compound & theory & grafting energy [eV per site] & ionisation potential [eV] & electron affinity [eV] \\
\hline
Si(111) surface with 2/3 ML of H and 1/3 ML of Cl at a strain of +0.7% & VASP (PBE) & -0.219 & 5.16 & 4.63 \\